Calculated properties

K2SbO2(PO4) (space group Pnma) was studied in r2SCAN, where its E_above_hull equals 0.0 meV per atom, its E_coh per atom equals 4.62 eV per atom, its mass density equals 3.54 g/cm3 and its E_form (SOC) equals -2.150 eV per atom. When it is measured, the density is 3.53 g/cm³ (orthorhombic, X-ray density from cell). Al substituting for Ge or Si at the Si0.75Ge0.25/Si(110) heterointerface (1.19×10¹⁴ cm⁻²) was studied in r2SCAN (remark: the alloy is an ordered stand-in), where its substitutional impurity energy on the silicon site in the second atomic plane of Si0.75Ge0.25, referenced to the principal interface site equals 0.00 eV, its energy at the Ge site in bulk Si0.75Ge0.25 relative to the main interface site equals 0.01 eV and its energy at the Si site in bulk Si0.75Ge0.25 relative to the main interface site equals -0.02 eV. Ti3InN (space group Cmcm, no. 63) was studied in r2SCAN, where its bulk modulus K equals 141 GPa. CrTa2Se2S4 (space group R3m, no. 160) was studied in r2SCAN+rVV10, where its NN Cr–Se separation equals 2.47 Å and its NN Ta–S separation equals 2.47 Å. Within r2SCAN, CoGe13Si17P (space group P1, no. 1) is found to have an E_above_hull of 88 meV per atom, an E_coh per atom of 4.27 eV per atom and a mass density of 3.76 g/cm3. Cs2LuScSe4 (space group R-3m, no. 166) was studied in HSE06, where its theoretical band-gap energy equals 2.41 eV. Within DD-r2SCANH with spin-orbit coupling, CaYCuSe3 (space group Cmcm, no. 63) is found to have a theoretical band-gap energy of 2.06 eV. Sr2PdH6 (space group I4/mmm, no. 139) was studied in r2SCAN, where its absolute value of the nuclear quadrupole coupling constant of palladium equals 157 MHz and its maximum palladium nuclear quadrupole resonance (NQR) frequency equals 47.1 MHz. Within r2SCAN, Gd2CuZnAs2O2 (space group P-4m2, no. 115) is found to have a number of electrons in occupied 3d states per Zn atom of 10, a band center ε_3d − E_F of occupied Zn states of -7.24 eV, a number of electrons in occupied 4s states per As atom of 1.7, a band center ε_4s − E_F of occupied As states of -10.79 eV, a number of electrons in occupied 4p states per As atom of 4.2 and a band center ε_4p − E_F of occupied As states of -2.61 eV. Within r2SCAN with spin–orbit coupling, SiO2 (space group C2/c, no. 15) is found to have an energy separation of the spin-split valence bands of 0.00 meV, a k-linear spin-splitting coefficient of the valence band of 0.00 eV Å, a CB spin splitting of 0.00 meV and a k-linear conduction-band spin-splitting coefficient of 0.00 eV Å. Within r2SCAN+rVV10, In2AlAs3 (space group I-4m2, no. 119) is found to have a formation enthalpy of -0.43 eV per atom. Within r2SCAN+rVV10, C5H5Br2N (space group Pca2_1, no. 29) is found to have a number of electrons in occupied 2p states per C atom of 2.8, an occupied C 2p band centre relative to the VBM of -5.56 eV, a number of electrons in occupied 1s states per H atom of 0.6, an occupied H 1s band centre relative to the VBM of -6.52 eV, a number of electrons in occupied 2p states per N atom of 3.5 and an occupied N 2p band centre relative to the VBM of -7.29 eV. Within r2SCAN, ordered Sr0.5Ca0.5In0.5Al0.5 (space group F-43m, no. 216) is found to have an average Bader charge of Sr of 1.24 e, an average Bader charge of Ca of 1.31 e, an average Bader charge of In of -1.31 e and an average Bader charge of Al of -1.24 e. Within r2SCAN+rVV10, Sn3Se7 (space group P1) is found to have a mass density of 5.56 g/cm3, an energy relative to the most stable decomposition products of 12 meV per atom and an E_coh per atom of 3.32 eV per atom. Within r2SCAN, Y6Fe2Bi (space group Immm, no. 71) is found to have a DOS at E_F of 0.63 per eV per atom. Within r2SCAN, Ta4Ru2N (space group Fd-3m, no. 227) is found to have a plasma energy of 2.04 eV, an rms Fermi velocity ⟨v_F²⟩^(1/2) of 3.21 ×10⁵ m/s and a ρ·λ of 40.3 ×10⁻¹⁶ Ω m².